DFT results

crystal	symmetry	theory	result
InB3N4	Imm2, orthorhombic	PBE+D3(BJ)	cell volume 182.5 Å³; number of atoms in the cell 16
CsRbCaCl4	I4mm	DFT-PBEsol	cell volume 468.4 Å³; number of formula units Z 2
Ac2CoMnO6	C2/m	r2SCAN+U	cell volume 246.2 Å³; number of atoms in the cell 20; volume per atom 12.31 Å³
LaNi2SbC	Cmcm, orthorhombic	MACE-MPA-0 (machine-learned potential)	cell volume (20 atoms) 342.3 Å³; volume per atom 17.12 Å³
Au4In3Sb3	P3m1, trigonal	DFT-r2SCAN	cell volume (Z = 1) 242.0 Å³
Cd3ZnSTe3	Amm2, orthorhombic	Stillinger-Weber (force field)	cell volume 478.5 Å³; number of formula units Z 2
MgTeO4	P2/c	DFT-r2SCAN	cell volume 131.3 Å³; number of atoms in the cell 12
Ir5Pt4B	R3m, rhombohedral	DFT-r2SCAN	cell volume (hexagonal axes, 30 atoms) 417.9 Å³; volume per atom 13.93 Å³
CsNbTe3	P63mc, hexagonal	DFT-PBE	cell volume (Z = 2) 381.4 Å³
CrRu5	P1, triclinic	SOGGA	cell volume 77.47 Å³; number of formula units Z 1
SrCaRu2O6	I-42m, tetragonal	SevenNet-0 (machine-learned potential)	cell volume 243.6 Å³; number of formula units Z 2
Ho4InSe2	Cmcm, orthorhombic	r2SCAN+rVV10	cell volume (28 atoms) 730.2 Å³
wurtzite ZnSe	P63mc	DFT (LDA)	cell volume (4 atoms) 86.17 Å³
In3Sc2Au2Zn	P-4m2, tetragonal	SevenNet-l3i5 (machine-learned potential)	cell volume 160.4 Å³; number of atoms in the cell 8; volume per atom 20.06 Å³
SnSiO4	F-43m, cubic	OFR2	cell volume 537.6 Å³; number of atoms in the cell 24
MgHg4O5	R3m, rhombohedral	DFT-PBE	cell volume (hexagonal axes, 30 atoms) 509.8 Å³; volume per atom 16.99 Å³